Crystal & Symmetry & Functional & Unit cell volume (Z = 1) [Å³] & Volume per atom [Å³] \\
\hline
In2SnO2 & P3m1 & r²SCAN+rVV10 & 90.80 & 18.16 \\